Compound & Symmetry & System & Theory & Result \\
\hline
C14H10CuN4O6S2 & P-1 & - & r2SCAN+rVV10 & principal component of the electric field gradient at the copper site -15.8 ×10²¹ V/m²; (V_xx − V_yy)/V_zz at the Cu site 0.48; absolute value of the nuclear quadrupole coupling constant of copper 84.3 MHz; highest ν_NQR(Cu) 43.7 MHz \\
NaScTe2 & R-3m & (10-17) surface & r2SCAN & surface energy γ 0.35 J m⁻² \\
C3H3O3F4 & C2/c & - & r2SCAN+rVV10 & C 2p electron count per atom (filled states) 1.8; occupied C 2p band centre relative to the VBM -6.57 eV; H 1s electron count per atom (filled states) 0.4; occupied H 1s band centre relative to the VBM -6.74 eV; O 2p electron count per atom (filled states) 4.8; occupied O 2p band centre relative to the VBM -3.22 eV \\
SrUO3 & Pnma & - & r2SCAN & V/N 16.1 Å^3/atom \\